DFT results

Within DFT-PBEsol, V9Ti2Re [Cmmm] (+2% biaxial strain in the (010) plane) is found to have a lowest zone-centre optic mode frequency (negative when imaginary) of 132.8 cm⁻¹.

Within DFT (r2SCAN), Am2Ta2O7 [Fd-3m] is found to have an unscreened free-electron (Drude) plasma energy of 0.90 eV, a solar absorptance α<sub>s</sub> (opaque) of 78 %, a visible light transmission (VLT) through a 10 nm film of 81 % and an average interband contribution to Im(ε) in the 800–2500 nm range of 7.3.